Q: What does PET-MAD-S 1.6 (machine-learned potential) give for A15 V3Co?
A: The volume of the unit cell is 97.34 Å³ and the number of formula units Z is 2.

Q: What does PET-OMAD-S (machine-learned potential) give for orthorhombic Pt3In4 intermetallic (space group Cmmm)?
A: The unit cell volume (14 atoms) is 268.4 Å³.

Task: estimate the r2SCAN+rVV10 result for Cs3KI4 (space group Cmmm).
Answer: conventional cell volume 850.7 Å³, number of formula units Z 2 and volume per atom 53.17 Å³

Q: What does r2SCAN+rVV10 give for triclinic Ag2ZnBe3Al2Te8 (space group P1)?
A: The unit-cell volume is 428.2 Å³, the number of atoms in the cell is 16 and the volume per atom is 26.76 Å³.

Q: What does DFT (PBEsol) give for tetragonal Ti2RhCu intermetallic (space group P4/mmm)?
A: The unit cell volume is 56.89 Å³, the number of formula units Z is 1 and the volume per atom is 14.22 Å³.

Q: What does r2SCAN meta-GGA give for hexagonal lanthanum nickel germanide La2Ni3Ge (space group P-6m2)?
A: The unit cell volume is 120.7 Å³ and the number of atoms in the cell is 6.

Q: What does r2SCAN meta-GGA give for tetragonal Ta6Os intermetallic (space group I4/mmm)?
A: The unit cell volume is 242.9 Å³ and the number of formula units Z is 2.

Q: What does r2SCAN+D3(BJ)-ATM give for cubic Y2PdGa intermetallic (space group Fm-3m)?
A: The unit cell volume is 352.0 Å³ and the number of formula units Z is 4.

Q: What does DFT-LDA give for tetragonal Cd2ZnSe2Te (space group I-4m2)?
A: The unit cell volume is 320.7 Å³ and the number of atoms in the cell is 12.

Task: estimate the r2SCAN+D3(BJ)-ATM result for rhombohedral lanthanum niobium oxide La6NbO12 (space group R-3).
Answer: unit cell volume (hexagonal axes, 57 atoms) 910.9 Å³

Task: estimate the MACE-MPA-0+D3(BJ) (machine-learned potential) result for CdHg11S12 (space group Pm).
Answer: unit-cell volume (24 atoms) 624.7 Å³

Q: What does PET-OMat-S (machine-learned potential) give for chalcopyrite silver gallium selenide (space group I-42d)?
A: The cell volume is 412.6 Å³ and the number of atoms in the cell is 16.